Simulation summary

Compound, Symmetry, Theory, Remark, Result
SrAuBi, P-6m2, WC, -, density of states within about 0.2 eV of the Fermi level 0.293 states/eV per atom; mean Fermi velocity 3.911 10⁵ m/s
2H-VTe₂, -, r²SCAN+D3(BJ), doubtful, lowest optical phonon at the zone centre (negative if imaginary) 22.20 cm⁻¹
Ag₃F₄, R-3m, r²SCAN+rVV10, -, calculated band gap 0.0 eV
Be₂Pb₂AsP₃, C2, hybrid DFT (HSE06), -, calculated least direct gap 0.70 eV